DFT-HSE06 run on BaY₂CoO₅ (Pnma) finished: cell volume V = 494.3 Å³, number of formula units Z = 4
MACE-MPA-0 (machine-learned potential) run on SrMgZn₂F₈ (Cmmm) finished: unit cell volume (Z = 2) = 331.1 Å³
DFT-r2SCAN run on TiPt2 (Cmcm) finished: unit cell volume (12 atoms) = 185.1 Å³
MACE-MPA-0 (machine-learned potential) run on LuHOSe (P2₁/m) finished: conventional cell volume = 127.8 Å³, number of formula units Z = 2, volume per atom = 15.97 Å³
r2SCAN+rVV10 run on CsSiHSe (P2₁/m) finished: cell volume (Z = 2) = 217.9 Å³
DFT-r2SCAN run on K3SeBrF6 (P4/mbm) finished: unit cell volume = 427.7 Å³, number of atoms in the cell = 22
r2SCAN+rVV10 run on MgAg₂SiSe₄ (I4̄) finished: conventional cell volume = 396.0 Å³, number of atoms in the cell = 16
r2SCAN+rVV10 run on Cs₅BiWO₃ (Cmc2₁) finished: volume of the conventional unit cell = 1664 Å³, number of atoms in the cell = 40